La<sub>2</sub>Ti<sub>4</sub>O<sub>11</sub> [C2/c, No. 15] was studied in DFT (r2SCAN), where its electron effective mass m<sub>n</sub>* (density of states) equals 9.2 mₑ, its effective density of states in the conduction band at 300 K equals 7e+20 per cm³, its energy offset of the second conduction band from the first equals 0.00 eV, its effective mass of a hole (m*<sub>h</sub>) equals 4.6 mₑ, its valence band DOS mass equals 7.5 mₑ and its valence band effective density of states N<sub>v</sub> at 300 K equals 5.2e+20 per cm³.
PtZn<sub>2</sub>Si [P6<sub>3</sub>/mmc, No. 194] was studied in DFT (r2SCAN), where its theoretical density equals 9.777 g/cm³, its mean NN distance equals 2.516 Å, its cell parameter a equals 4.166 Å, its unit cell dimension c equals 7.999 Å and its average distance from the Si site to its 3 nearest neighbors equals 2.405 Å.
Y<sub>2</sub>GeO<sub>5</sub> (yttrium oxyorthogermanate) [Pnma, No. 62] was studied in DFT (r2SCAN), where its B/G ratio equals 1.95, its compressional wave velocity equals 6.99 km/s, its speed of sound (transverse waves) equals 3.86 km/s, its average sound velocity equals 4.30 km/s, its characteristic Debye temperature Θ equals 544 K and its minimum lattice thermal conductivity equals 1.5 W m⁻¹ K⁻¹.
Within DFT (r2SCAN), Ca<sub>4</sub>In<sub>3</sub>Ge [Pmm2, No. 25] is found to have a plasma energy of 3.36 eV, a root-mean-square Fermi velocity of 5.04 ×10⁵ m/s, a product of resistivity and mean free path of 25.0 ×10⁻¹⁶ Ω m², a smallest intraband plasma frequency of 1.41 eV, a maximum plasma frequency of 5.02 eV and a product of bulk resistivity and mean free path (ρ<sub>0λ</sub>) along the optimal axis of 13.2 ×10⁻¹⁶ Ω m².